Simulation summary

| compound | space group | system | functional | remark | result |
|---|---|---|---|---|---|
| delta-Al$_3$Pd$_2$ | P-3m1 | at p = 3 GPa | hybrid DFT (HSE06) | - | softest optical mode frequency at q = 0 (negative if unstable) 154.8 cm^-1 |
| radium neptunium oxide (Ra$_6$NpO$_8$) | Fm-3m | - | r²SCAN+U | - | energy above hull (E$_{hull}$) 32 meV per atom; density 8.08 g cm⁻³ |
| FeIr$_2$Al$_3$ intermetallic | P4/mmm | - | hybrid DFT (HSE06) | - | volume per atom 13 Å³/atom |
| C$_6$H$_6$CoN$_8$O$_4$ | C2/c | - | r²SCAN+rVV10 | - | Pugh's ratio B/G 1.82; longitudinal elastic wave velocity (v$_l$) 4.92 km/s; shear sound velocity 2.77 km/s; v$_m$ 3.08 km/s; θ$_D$ 432 K; minimal lattice thermal conductivity (k$_{min}$) 1.3 W/m·K |
| francium magnesium fluoride (Fr$_2$Mg$_3$F$_8$) | C2/m | - | DFT (r2SCAN) | - | computed energy band gap 6.2 eV |
| CaLaCoCu | Amm2 | on the lattice of CaLaIrCu | MACE-MPA-0 (machine-learned potential) | - | softest optical mode frequency at q = 0 (negative if unstable) 41.31 cm^-1 |
| Nd2CuSbSe5 | Pnma | - | DFT (r2SCAN) | - | electronic part of the relative permittivity (ε$_{el}$) 14.00 |
| AsCaSbSrZn | Cmc2$_1$ | - | r²SCAN+rVV10 and r²SCAN | - | elastic constant C$_{11}$ 112 GPa; elastic constant C$_{12}$ 37.7 GPa; elastic constant C$_{13}$ 19.8 GPa; elastic constant C$_{22}$ 87.9 GPa; elastic constant C$_{23}$ 19.9 GPa; elastic constant C$_{33}$ 85.2 GPa |
| BaPtBi intermetallic | P-6m2 | - | r²SCAN+rVV10, with independent particles | - | 365 nm k value of the film 1.72; n (film, λ = 365 nm) 2.61 |
| calcium-ferrite-type CaGa2O4 | Pnma | - | derived from HSE06 and from an estimate of the branch point (r²SCAN) | - | shifted BPE referenced to the bottom of the conduction band -1.469 eV |
| Ca2AgIn8 | P4/mmm | - | DFT (r2SCAN) | - | lightness in the CIE L*a*b* color space 91; color coordinate a* 0.00; b* value 1; CIELAB chroma C* 1 |
| FeRh3Zn2 | P4/mmm | - | DFT (r2SCAN) | - | ⟨V$_{Bader}$⟩(Fe) 10.0 Å³; ⟨V$_{Bader}$⟩(Rh) 16.3 Å³; ⟨V$_{Bader}$⟩(Zn) 10.6 Å³ |
| C20H20I2N8 | P-1 | - | r²SCAN+rVV10 shifted to the HSE06 gap | - | index of refraction at 45° to the a-axis for a wavelength of 589 nm 1.67; 589 nm refractive index along an indicatrix axis inclined at 36° to b 1.76; index of refraction at 49° to the a-axis for a wavelength of 589 nm 2.33 |
| HgAl2O4 | P-42m | - | QSGW | - | computed energy band gap 4.7 eV |
| CdCs$_2$O$_6$Se$_2$ | R-3m | p-type transport | r²SCAN+SOC | The holes are so heavy that they may hop rather than move in bands, which the calculation assumes | Seebeck coefficient S at T = 300 K and doping concentration 1e+18 cm⁻³ 840 μV K⁻¹; Seebeck coefficient S at T = 300 K and doping concentration 1e+19 cm⁻³ 641 μV K⁻¹; Seebeck coefficient S at T = 300 K and doping concentration 1e+20 cm⁻³ 443 μV K⁻¹; Seebeck coefficient S at T = 300 K and doping concentration 1e+21 cm⁻³ 243 μV K⁻¹ |
| titanium platinum tin silicide (Ti$_2$Pt$_2$SnSi) | Pm | V$_\text{Si}$, Wyckoff position 1a (0.25, 0, 0.24) | r²SCAN with HSE06 band edges | further charges may be stable | transition level ε(3-/2-) measured from the VBM 1.02 eV; transition level ε(3-/2-) measured down from the CBM 0.42 eV; transition level ε(4-/3-) measured from the VBM 1.24 eV; transition level ε(4-/3-) measured down from the CBM 0.20 eV |
| monoclinic Na₃GdBr₆ | P2₁/c | - | r²SCAN+rVV10 | - | elastic constant C$_{11}$ 29.0 GPa; elastic constant C$_{12}$ 16.2 GPa; elastic constant C$_{13}$ 12.5 GPa; elastic constant C$_{22}$ 43.9 GPa; elastic constant C$_{23}$ 13.8 GPa; elastic constant C$_{33}$ 34.6 GPa |
| zinc-blende CdTe | - | W$_\text{Cd}$ | r²SCAN+rVV10 with HSE06 band edges | - | no. of unpaired e⁻ (charge +2) 2; no. of unpaired e⁻ (charge +1) 3 |
| fcc Ag (100)/tetragonal AgAlS$_2$ (101) | - | - | r²SCAN+rVV10 with HSE06 band edges | this method failed a lab check: a barrier's change between two metals on one substrate | n-type Schottky barrier 1.51 eV; p-type Schottky barrier 1.68 eV |
| davidlloydite (Zn$_3$(AsO$_4$)$_2$·4H$_2$O) | - | - | DFT (r2SCAN) | - | rms atomic displacement of zinc per Cartesian direction at 298 K 0.102 angstrom; rms atomic displacement of hydrogen per Cartesian direction at 298 K 0.173 angstrom; rms atomic displacement of arsenic per Cartesian direction at 298 K 0.085 angstrom; rms atomic displacement of oxygen per Cartesian direction at 298 K 0.113 angstrom |
| Y$_2$PdZn$_3$Al$_4$ intermetallic | P-4m2 | - | DFT (r2SCAN) | - | resistivity–mean free path product along the worst axis 14.6 ×10⁻¹⁶ Ω m² |
| O$_8$Se$_2$SrTl$_2$ | R-3m | - | r²SCAN+SOC | - | valence-band spin splitting 0.00 meV; coefficient α of the SOC-induced valence-band spin splitting 0.00 eV Å; spin splitting of the conduction band 0.00 meV; conduction band spin splitting parameter α$_c$ 0.00 eV Å |
| SrLu2F8 | C2/m | - | DFT (r2SCAN) | - | zz component of the Sr electric-field-gradient tensor in its principal axis system 3.54 ×10²¹ V/m²; η$_Q$(Sr) 0.36; unsigned quadrupole coupling constant (QCC) of Sr 26.1 MHz; maximum strontium nuclear quadrupole resonance (NQR) frequency 4.30 MHz; zz component of the Lu electric-field-gradient tensor in its principal axis system 10.5 ×10²¹ V/m²; η$_Q$(Lu) 0.05 |
| C$_6$H$_{18}$Cl$_4$MnN$_2$ | P2$_1$/c | - | r²SCAN+rVV10 shifted to the HSE06 gap | - | threshold energy for direct absorption of 1 per micrometer 5.56 eV; computed optical absorption onset relative to E$_g$ 0.13 eV; threshold energy for direct absorption of 10 per micrometer 6.33 eV; linear absorption coefficient (direct transitions, 589 nm) 0.00 per μm; ideal solar cell efficiency η (thickness L = 0.5 μm, direct absorption) 0.0 % |